Calculated properties

| crystal | space group | functional | remark | net magnetic moment per f.u. [μB] |
|---|---|---|---|---|
| CaAl2ThO6 | #31 | r2SCAN | - | 0.00 |
| Ac2MgHfTe6 | P21/c | r²SCAN+rVV10 | - | 0.00 |
| MgTi4S8 | #216 | r2SCAN | the magnetic order is undecided | 0.00 |
| Au2CoSn | #216 | HSE06 | another spin order may be lower | 1.83 |
| MgB16N16 | #160 | r2SCAN | - | 0.00 |
| LaPd3Pt2 | P6222 | r2SCAN | - | 0.00 |
| RbNa3Mg4F12 | #146 | r2SCAN | - | 0.00 |
| CdGa32Al3N36 | #156 | r2SCAN | the magnetic order is undecided | 0.99 |
| rhombohedral lanthanum iron oxide | - | PBE | other calculations of this phase find no net moment | 3.25 |
| C22H28MnN6O10S2 | #2 | r²SCAN+rVV10 | - | 5.00 |
| Sr8Bi10O27 | #148 | r2SCAN | - | 0.00 |
| Mg3ZnTe4 | Pmm2 | r²SCAN+rVV10 | - | 0.00 |
| Na3O(NO2) | Amm2 | r2SCAN | - | 0.00 |
| Cu4Co3Ni | #123 | PBEsol | another spin order may be lower | 5.42 |
| Ru2Ni7PtPd2 | #107 | PBEsol | another spin order may be lower | 2.73 |
| Ca4CdSe5 | #160 | r2SCAN | - | 0.00 |